DFT results

CuTi$_{2}$Se$_{4}$ (space group Fd$\bar{3}$m, cubic) / r2SCAN meta-GGA / intensity reflection coefficient at 450 nm: 28 % / intensity reflection coefficient at 550 nm: 41 % / intensity reflection coefficient at 633 nm: 37 % / intensity reflection coefficient at 650 nm: 36 %
La$_{2}$Zn$_{2}$Sn$_{3}$ (space group Cmcm, orthorhombic) / r2SCAN meta-GGA / intensity reflection coefficient at 450 nm: 54 % / intensity reflection coefficient at 550 nm: 56 % / intensity reflection coefficient at 633 nm: 56 % / intensity reflection coefficient at 650 nm: 56 %
IrAl$_{3}$ (space group P6$_{3}$/mmc, hexagonal) / r2SCAN meta-GGA / intensity reflection coefficient at 450 nm: 38 % / intensity reflection coefficient at 550 nm: 38 % / intensity reflection coefficient at 633 nm: 38 % / intensity reflection coefficient at 650 nm: 38 %
SrIrB (space group Cmce, orthorhombic) / r2SCAN meta-GGA / intensity reflection coefficient at 450 nm: 45 % / intensity reflection coefficient at 550 nm: 45 % / intensity reflection coefficient at 633 nm: 44 % / intensity reflection coefficient at 650 nm: 45 %
TaV$_{2}$Mo$_{6}$ (space group P$\bar{1}$, triclinic) / r2SCAN meta-GGA / intensity reflection coefficient at 450 nm: 57 % / intensity reflection coefficient at 550 nm: 59 % / intensity reflection coefficient at 633 nm: 61 % / intensity reflection coefficient at 650 nm: 61 %
La$_{2}$PtP (space group R$\bar{3}$m, rhombohedral) / r2SCAN+rVV10 / intensity reflection coefficient at 450 nm: 50 % / intensity reflection coefficient at 550 nm: 39 % / intensity reflection coefficient at 633 nm: 36 % / intensity reflection coefficient at 650 nm: 36 %
Nd2Ni12P7 (space group P-6) / r2SCAN meta-GGA / intensity reflection coefficient at 450 nm: 41 % / intensity reflection coefficient at 550 nm: 46 % / intensity reflection coefficient at 633 nm: 50 % / intensity reflection coefficient at 650 nm: 50 %
V2WMoC3 (space group Cm) / r2SCAN meta-GGA / intensity reflection coefficient at 450 nm: 52 % / intensity reflection coefficient at 550 nm: 53 % / intensity reflection coefficient at 633 nm: 54 % / intensity reflection coefficient at 650 nm: 55 %